First-principles data

r²SCAN gives Tl$_{3}$TcSc$_{4}$ (No. 123) a volume of the unit cell (8 atoms) of 171.3 Å³ and a volume per atom of 21.41 Å³.
r²SCAN gives Al$_{5}$GaCo$_{6}$ (No. 65) a cell volume of 274.3 Å³, a number of atoms in the cell of 24 and a volume per atom of 11.43 Å³.
r²SCAN+rVV10 predicts that ZrCu$_{3}$Se$_{3}$ (No. 148) has a cell volume V (hexagonal axes, Z = 6) of 768.6 Å³.
r²SCAN+U gives Nb$_{2}$Mn$_{2}$Ba$_{4}$O$_{11}$ (No. 6) a unit cell volume of 292.6 Å³ and a number of formula units Z of 1.
PBE+D3(BJ) predicts that ZrBr$_{4}$ (No. 13) has a unit cell volume (10 atoms) of 323.2 Å³ and a volume per atom of 32.32 Å³.
r²SCAN gives Bi$_{2}$PrLi$_{3}$ (No. 164) a unit cell volume of 144.1 Å³ and a number of atoms in the cell of 6.
WC predicts that GaPtHfLi (No. 216) has a unit cell volume of 245.8 Å³ and a number of formula units Z of 4.
r²SCAN predicts that Pt$_{5}$Fe$_{2}$Hf (No. 123) has a volume of the conventional unit cell of 120.0 Å³ and a number of atoms in the cell of 8.
PBEsol predicts that NaCl-type RbBr has a conventional cell volume of 321.1 Å³ and a number of atoms in the cell of 8.
r²SCAN gives CuFe$_{5}$V$_{3}$Ge (No. 160) a unit cell volume (hexagonal axes) of 370.2 Å³, a number of atoms in the cell of 30 and a volume per atom of 12.34 Å³.
HISS gives Pb3SSe2 (C2/m) a cell volume V (Z = 2) of 337.8 Å³.
r²SCAN+rVV10 gives WCsS$_{3}$ (No. 71) a unit cell volume of 618.4 Å³, a number of atoms in the cell of 20 and a volume per atom of 30.92 Å³.
PET-MAD-S 1.6 (machine-learned potential) gives Ba2ZrSnO6 (Fm-3m) a volume of the unit cell of 579.0 Å³ and a number of atoms in the cell of 40.
r²SCAN+rVV10 predicts that C15H18N2O4 (P-1) has a volume of the unit cell (Z = 2) of 688.0 Å³ and a volume per atom of 8.820 Å³.
PBEsol gives AuRb$_{2}$CsC$_{4}$N$_{4}$ (No. 9) (remark: doubtful: the cell isn't fully relaxed) a unit-cell volume (48 atoms) of 1100 Å³ and a volume per atom of 22.91 Å³.
PBE+U predicts that BiNi$_{2}$NaF$_{8}$ (No. 97) has a unit cell volume of 316.6 Å³ and a number of formula units Z of 2.
PBEsol predicts that SrMgF$_{2}$ (No. 166) has a unit cell volume (hexagonal axes, Z = 3) of 225.2 Å³ and a volume per atom of 18.77 Å³.
r²SCAN gives Au$_{2}$V$_{4}$C$_{3}$ (No. 12) a unit cell volume (Z = 12) of 1251 Å³.
rev-vdW-DF2 predicts that GaCuPdBa (No. 160) has a cell volume V (hexagonal axes) of 283.8 Å³, a number of formula units Z of 3 and a volume per atom of 23.65 Å³.
r²SCAN+rVV10 gives NaAuS (Cmcm) a unit cell volume (Z = 4) of 268.0 Å³ and a volume per atom of 22.33 Å³.
HSE06 predicts that ZnLi$_{2}$SiTe$_{4}$ (No. 121) has a unit cell volume (Z = 2) of 462.4 Å³ and a volume per atom of 28.90 Å³.
r²SCAN gives PtNi$_{2}$ (No. 141) a unit cell volume of 295.7 Å³, a number of atoms in the cell of 24 and a volume per atom of 12.32 Å³.
PBEsol gives CsCdN3O6 (R3) a unit cell volume (hexagonal axes) of 482.8 Å³ and a number of formula units Z of 3.
CHGNet 0.3.0 (machine-learned potential) gives Cu$_{2}$MgF$_{6}$ (No. 162) a cell volume V (9 atoms) of 102.9 Å³.